DFT results

Calculations on NbPtS2TeSe [P1] with r²SCAN+D3(BJ) yield a unit-cell volume of 131.5 Å³ and a number of atoms in the cell of 6.
With r²SCAN+rVV10, we obtain for Mg2CdTe3 [Imm2] a volume of the conventional unit cell of 405.1 Å³ and a number of formula units Z of 2.